r²SCAN+rVV10 gives CH₅FO₄PSc (No. 19) a mean Bader basin volume (Sc) of 8.3 Å³, a mean Bader basin volume (H) of 4.5 Å³, a mean Bader basin volume (C) of 12.6 Å³, a mean Bader basin volume (P) of 3.4 Å³, a mean Bader basin volume (O) of 16.6 Å³ and a mean Bader basin volume (F) of 14.4 Å³.
r²SCAN predicts that Pd₅Pt (No. 65) has a mean Bader basin volume (Pd) of 14.6 Å³ and a mean Bader basin volume (Pt) of 16.9 Å³.